Task: estimate the DFT-r2SCAN result for the (001) surface of MgH₂Se₂O₈ [P2₁/c, no. 14] (outermost layer O, subsurface H, O (out of SeO), Se (out of SeO), O and O, from the bulk band edges).
Answer: surface electron affinity χ 4.23 eV

Q: What does r2SCAN+D3(BJ) give for NbWS₃Se [P3m1, no. 156]?
A: The average volume per atom is 19.3 Å3/atom.

Q: What does DFT-r2SCAN give for LiPmGeO₄ [Pbcn, no. 60]?
A: The m*_DOS (electrons) is 0.48 m₀, the effective DOS Nc (T = 300 K) is 8.3e+18 cm⁻³, the energy separation to the next conduction band is 0.47 eV, the mh is 3.6 m₀, the density of states effective mass of holes is 4.6 m₀ and the valence band effective density of states Nv at 300 K is 2.4e+20 cm⁻³.

Task: estimate the DFT-r2SCAN result for the (311) surface of K₂Na₂VMo₃O₁₂ [Fmmm, no. 69] (remark: perhaps lowered by a distortion).
Answer: E_surf 0.64 J m-2